DFT results

Within LDA, cubic BaSnO3 (Pm-3m) is found to have a volume of the conventional unit cell of 68.53 Å³ and a number of formula units Z of 1.

Within PET-OMAD-S (machine-learned potential), Cl₂Pb (#136) is found to have a volume of the conventional unit cell of 196.6 Å³, a number of formula units Z of 2 and a volume per atom of 32.77 Å³.

Within AM05, V3Ag (Pm-3m) is found to have a volume of the conventional unit cell of 55.73 Å³, a number of atoms in the cell of 4 and a volume per atom of 13.93 Å³.

Within PBE, As₂BaCrFe (#119) is found to have a volume of the conventional unit cell of 215.1 Å³ and a number of formula units Z of 2.

Cd₂HgMgS₄ (#121) was studied in HSE06, where its volume of the conventional unit cell (16 atoms) equals 397.4 Å³ and its volume per atom equals 24.84 Å³.

Within r²SCAN, Li2CAs2 (I4/mmm) is found to have a volume of the conventional unit cell (Z = 2) of 270.0 Å³.

Within PBE, Zr2Ni (Fddd) is found to have a volume of the conventional unit cell (48 atoms) of 887.0 Å³.

As₂BaCdLi₂ (#156) was studied in r²SCAN, where its volume of the conventional unit cell equals 137.6 Å³ and its number of formula units Z equals 1.

YCo2In (Pmma) was studied in r²SCAN, where its volume of the conventional unit cell (Z = 2) equals 145.2 Å³.

Within rev-vdW-DF2, Ga₂SeTe (#160) is found to have a volume of the conventional unit cell (hexagonal axes, 12 atoms) of 333.3 Å³.

Within r²SCAN, Nb4MoN5 (R-3m) is found to have a volume of the conventional unit cell (hexagonal axes, 30 atoms) of 318.2 Å³.

Within r²SCAN+rVV10, ScTeI7 (R-3) is found to have a volume of the conventional unit cell (hexagonal axes) of 6469 Å³ and a number of atoms in the cell of 162.

BaK₂O₂ (#164) was studied in r²SCAN, where its volume of the conventional unit cell (5 atoms) equals 106.2 Å³.

Within r²SCAN+U+rVV10, ilmenite-type CuO₃V (#148) is found to have a volume of the conventional unit cell (hexagonal axes, 30 atoms) of 298.8 Å³.

RbLaSSe (R3m) was studied in PET-OMat-S (machine-learned potential), where its volume of the conventional unit cell (hexagonal axes) equals 394.6 Å³ and its number of atoms in the cell equals 12.

Within r²SCAN, Ca3Ga3Si2TaO14 (P321) is found to have a volume of the conventional unit cell of 283.2 Å³, a number of atoms in the cell of 23 and a volume per atom of 12.31 Å³.

NbP₂V (#26) was studied in r²SCAN, where its volume of the conventional unit cell equals 119.6 Å³, its number of formula units Z equals 2 and its volume per atom equals 14.95 Å³.

Within r²SCAN, CdHgSSe (#25) is found to have a volume of the conventional unit cell of 109.6 Å³ and a number of atoms in the cell of 4.

Within r²SCAN, AuBa₃In (#69) is found to have a volume of the conventional unit cell (Z = 8) of 1531 Å³ and a volume per atom of 38.28 Å³.

Within r²SCAN-L, Hf₂Si₂TaW (#115) is found to have a volume of the conventional unit cell of 103.5 Å³ and a number of atoms in the cell of 6.

CdS₄Zn₃ (#38) was studied in MS1, where its volume of the conventional unit cell equals 341.1 Å³ and its number of formula units Z equals 2.

HfSiC2 (R3m) was studied in SevenNet-l3i5+D3(BJ) (machine-learned potential), where its volume of the conventional unit cell (hexagonal axes) equals 626.6 Å³ and its number of formula units Z equals 12.

Within MACE-MPA-0 (machine-learned potential), MoW3Cr2Pd2N2 (Fmmm) is found to have a volume of the conventional unit cell of 524.7 Å³ and a number of formula units Z of 4.

F₄H₂KRb (#97) was studied in vdW-DF2, where its volume of the conventional unit cell equals 240.4 Å³ and its number of formula units Z equals 2.